Simulation summary

crystal & symmetry & method & remark & total magnetic moment [μB/formula unit] \\
\hline
BCo3LaSi & P6/mmm, #191 & r²SCAN & - & 0.00 \\
intermetallic BaSr3Ag4 & Pm, #6 & r²SCAN & - & 0.00 \\
lanthanum platinum phosphide (LaPtP) & P63/mmc, #194 & r²SCAN & - & 0.00 \\
intermetallic MoWCo3Pt4 & Cm, #8 & TM & another spin order may be lower & 3.34 \\
awaruite (FeNi3) & - & optB86b-vdW & - & 4.75 \\
strontium cadmium iron oxide (Sr3CdFe4O12) & I4/mmm, #139 & r²SCAN & the magnetic order is undecided & 0.00 \\
Ac2Mn2O3Se2 & I4/mmm, #139 & r²SCAN & - & 0.00 \\
iron gallium germanide (Fe47GaGe16) & I4/mmm, #139 & r²SCAN & - & 123.01 \\
intermetallic LaMg4Co & Pmma, #51 & r²SCAN & - & 0.00 \\
BrI2Sc2 & C2/m, #12 & r2SCAN+D4 & - & 0.00 \\
yttrium titanium nitride (Y2TiN2) & C2, #5 & r²SCAN & - & 0.06 \\
tantalum niobium sulfide (TaNbS4) & P-3m1, #164 & r2SCAN+rVV10 & - & 0.00 \\
lanthanum copper oxide (La2Cu2O5) & Pbam, #55 & r2SCAN+U & - & 0.00 \\
V14SiCH3Se28 & P3, #143 & r2SCAN+rVV10 & the magnetic order is undecided & 17.4 \\
Ca2GePbTe4 & Pm, #6 & r2SCAN+rVV10 & - & 0.00 \\
intermetallic Ba2Y5Mg6 & I4/mmm, #139 & GGA-PBEsol & - & 0.00 \\